Calculated properties

DFT (PBE) run on LiTiO2 (space group I41/amd) finished: volume of the unit cell = 142.1 Å³, number of formula units Z = 4
DFT (r2SCAN) run on MgNbIrNi (space group F-43m) finished: volume of the unit cell (Z = 4) = 237.1 Å³
DFT (PBEsol) run on c-TiS2 finished: volume of the unit cell (Z = 16) = 889.3 Å³, volume per atom = 18.53 Å³
DFT (r2SCAN) run on Sc2MoIr5B2 (space group P4/mbm) finished: volume of the unit cell (20 atoms) = 275.8 Å³